NdMnPO (P4/nmm) was studied in DFT-r2SCAN, where its highest spin magnetic moment μ_spin in any atom-centred sphere with 4f moments left out equals 3.67 μ_B.